Simulation summary

r2SCAN+U gives thallium iron oxide (TlFeO2) (No. 46) a maximum altermagnetic spin splitting of 0.26 eV, an average AM spin splitting of 0.040 eV and an energy gain of the most stable altermagnetic configuration over the lowest non-altermagnetic one of 70.9 meV per magnetic atom.
r2SCAN predicts that Li2Co2SnS5 (C2) has a maximum altermagnetic spin splitting of 0.24 eV, an average AM spin splitting of 0.035 eV and an energy gain of the most stable altermagnetic configuration over the lowest non-altermagnetic one of 5.8 meV per magnetic atom.
r2SCAN+U predicts that calcium molybdenum oxide (CaMoO3) (No. 14) has a maximum altermagnetic spin splitting of 0.36 eV, an average AM spin splitting of 0.069 eV and an energy gain of the most stable altermagnetic configuration over the lowest non-altermagnetic one of 2.1 meV per magnetic atom.
r2SCAN+rVV10 gives cesium palladium fluoride (CsPd2F5) (No. 74) a maximum altermagnetic spin splitting of 0.39 eV, an average AM spin splitting of 0.050 eV and an energy gain of the most stable altermagnetic configuration over the lowest non-altermagnetic one of 2.6 meV per magnetic atom.
r2SCAN+rVV10 gives cesium niobium iodide (CsNb6I11) (No. 182) a maximum altermagnetic spin splitting of 0.05 eV, an average AM spin splitting of 0.007 eV and an energy gain of the most stable altermagnetic configuration over the lowest non-altermagnetic one of 0.2 meV per magnetic atom.
r2SCAN+U predicts that yttrium chromium oxide (YCrO3) (No. 62) has a maximum altermagnetic spin splitting of 0.11 eV, an average AM spin splitting of 0.020 eV and an energy gain of the most stable altermagnetic configuration over the lowest non-altermagnetic one of 8.1 meV per magnetic atom.
r2SCAN+U gives NiSeO3 (Pnma) a maximum altermagnetic spin splitting of 0.13 eV, an average AM spin splitting of 0.022 eV and an energy gain of the most stable altermagnetic configuration over the lowest non-altermagnetic one of 9.0 meV per magnetic atom.
r2SCAN gives sodium praseodymium technetium oxide (NaPrTc2O6) (No. 31) a maximum altermagnetic spin splitting of 0.14 eV, an average AM spin splitting of 0.014 eV and an energy gain of the most stable altermagnetic configuration over the lowest non-altermagnetic one of 60.9 meV per magnetic atom.
r2SCAN+U gives rutile-type NiF2 a maximum altermagnetic spin splitting of 0.40 eV, an average AM spin splitting of 0.050 eV and an energy gain of the most stable altermagnetic configuration over the lowest non-altermagnetic one of 4.1 meV per magnetic atom.
r2SCAN+U predicts that lithium iron palladium fluoride (Li3Fe2PdF12) (No. 109) has a maximum altermagnetic spin splitting of 0.55 eV, an average AM spin splitting of 0.217 eV and an energy gain of the most stable altermagnetic configuration over the lowest non-altermagnetic one of 3.4 meV per magnetic atom.
r2SCAN+rVV10 gives PbCuO2 (Imma) a maximum altermagnetic spin splitting of 0.22 eV, an average AM spin splitting of 0.040 eV and an energy gain of the most stable altermagnetic configuration over the lowest non-altermagnetic one of 14.2 meV per magnetic atom.
r2SCAN predicts that LiMnAs (P4222) has a maximum altermagnetic spin splitting of 0.25 eV, an average AM spin splitting of 0.042 eV and an energy gain of the most stable altermagnetic configuration over the lowest non-altermagnetic one of 19.8 meV per magnetic atom.
r2SCAN+U gives CoFeF4 (I41md) a maximum altermagnetic spin splitting of 0.04 eV, an average AM spin splitting of 0.011 eV and an energy gain of the most stable altermagnetic configuration over the lowest non-altermagnetic one of 7.7 meV per magnetic atom.
r2SCAN+U gives Co2OCl2 (Fddd) a maximum altermagnetic spin splitting of 0.33 eV, an average AM spin splitting of 0.074 eV and an energy gain of the most stable altermagnetic configuration over the lowest non-altermagnetic one of 18.6 meV per magnetic atom.
r2SCAN+U predicts that Co4Mg2GeO8 (No. 139) has a maximum altermagnetic spin splitting of 0.31 eV, an average AM spin splitting of 0.061 eV and an energy gain of the most stable altermagnetic configuration over the lowest non-altermagnetic one of 22.0 meV per magnetic atom.
r2SCAN+U+rVV10 gives β-TiCl3 (No. 193) a maximum altermagnetic spin splitting of 0.02 eV, an average AM spin splitting of 0.005 eV and an energy gain of the most stable altermagnetic configuration over the lowest non-altermagnetic one of -0.1 meV per magnetic atom.
r2SCAN+U predicts that spinel Mn2CdO4 has a maximum altermagnetic spin splitting of 0.39 eV and an average AM spin splitting of 0.090 eV.
r2SCAN+U+rVV10 predicts that SrCoO2 (I-42d) has a maximum altermagnetic spin splitting of 0.08 eV and an energy gain of the most stable altermagnetic configuration over the lowest non-altermagnetic one of 2.2 meV per magnetic atom.
r2SCAN+U gives cobalt fluoride (CoF3) (No. 72) a maximum altermagnetic spin splitting of 0.30 eV, an average AM spin splitting of 0.061 eV and an energy gain of the most stable altermagnetic configuration over the lowest non-altermagnetic one of 59.1 meV per magnetic atom.
r2SCAN+U predicts that Cr2TeO6 (No. 18) has a maximum altermagnetic spin splitting of 0.14 eV, an average AM spin splitting of 0.030 eV and an energy gain of the most stable altermagnetic configuration over the lowest non-altermagnetic one of 2.5 meV per magnetic atom.
r2SCAN+U+rVV10 gives manganese tin bromide (MnSnBr4) (No. 18) a maximum altermagnetic spin splitting of 0.15 eV, an average AM spin splitting of 0.037 eV and an energy gain of the most stable altermagnetic configuration over the lowest non-altermagnetic one of 0.5 meV per magnetic atom.
r2SCAN+U predicts that bismuth vanadium oxide (BiVO3) (No. 14) has a maximum altermagnetic spin splitting of 0.18 eV, an average AM spin splitting of 0.044 eV and an energy gain of the most stable altermagnetic configuration over the lowest non-altermagnetic one of 0.0 meV per magnetic atom.
r2SCAN+U predicts that CoFe2O2F4 (P21/c) has a maximum altermagnetic spin splitting of 0.19 eV, an average AM spin splitting of 0.035 eV and an energy gain of the most stable altermagnetic configuration over the lowest non-altermagnetic one of 12.2 meV per magnetic atom.
r2SCAN predicts that strontium indium ruthenium oxide (Sr2InRuO6) (No. 86) has a maximum altermagnetic spin splitting of 0.08 eV, an average AM spin splitting of 0.013 eV and an energy gain of the most stable altermagnetic configuration over the lowest non-altermagnetic one of 2.4 meV per magnetic atom.